Ni4NbZrSi4 in #65; optB88-vdW; cell volume (Z = 2): 271.2 Å³; volume per atom: 13.56 Å³
Ni9O10 in #2; r2SCAN+U; cell volume (Z = 1): 178.8 Å³; volume per atom: 9.410 Å³
RuNbO4 in #65; r2SCAN meta-GGA; cell volume: 135.2 Å³; number of formula units Z: 2
RuMo in P-3m1; DFT (PBEsol); cell volume: 57.64 Å³; number of formula units Z: 2
TiCo2NiSi5 in #156; PET-OMat-S (machine-learned potential); cell volume (9 atoms): 121.2 Å³
M-type LuTaO4; r2SCAN meta-GGA; cell volume (24 atoms): 283.9 Å³
Y4CNS2 in P2/m; r2SCAN meta-GGA; cell volume (8 atoms): 146.5 Å³
K6I5Br in C2/m; r2SCAN+rVV10; cell volume: 998.6 Å³; number of formula units Z: 2
NaBaAs in #216; vdW-DF-C09; cell volume: 407.3 Å³; number of atoms in the cell: 12; volume per atom: 33.94 Å³
AgAl in #164; PET-OMAD-S (machine-learned potential); cell volume (4 atoms): 65.06 Å³
tetragonal perovskite BaTiO3; SCAN; cell volume: 65.40 Å³; number of atoms in the cell: 5
Sc3SiB6 in #51; DFT (PBEsol); cell volume: 426.4 Å³; number of formula units Z: 4